compound; symmetry; method; remark; result
BiInO₃; Cm; HSE; -; "cell volume V (Z = 2) 164.2 Å³; volume per atom 16.42 Å³"
TiAuSn; F4̄3m; r²SCAN+rVV10; -; "volume of the unit cell (Z = 4) 252.5 Å³; volume per atom 21.04 Å³"
rhombohedral CsGeI₃; -; DFT-LDA; doubtful; "unit cell volume (hexagonal axes) 567.3 Å³; number of atoms in the cell 15"
TaGe; P63/mmc; optB88-vdW; -; unit cell volume (4 atoms) 88.36 Å³
CdZn3SeTe3; Cm; GGA-PBEsol; -; "conventional cell volume 448.0 Å³; number of formula units Z 2"
PbCGe₂Si₆; Cm; GGA-PBEsol; -; "unit-cell volume (20 atoms) 389.6 Å³; volume per atom 19.48 Å³"
Bi₂TaO₅F; Pc; r²SCAN; -; "cell volume V 245.0 Å³; number of atoms in the cell 18"
InCr₃Se₂S₄; Imm2; r²SCAN; -; "unit-cell volume 1634 Å³; number of atoms in the cell 80; volume per atom 20.43 Å³"
KAu₃Sn₂; C2/c; r²SCAN; -; unit cell volume (Z = 4) 680.4 Å³
In; Pm3̄m; GGA-PBEsol; -; volume of the unit cell (1 atom) 27.33 Å³
Ta₂Nb₃VC₃; P3m1; HSE; -; unit cell volume (9 atoms) 119.8 Å³
Th₃Al₂C₂; I4/mmm; r²SCAN; -; "volume of the unit cell 295.0 Å³; number of atoms in the cell 14"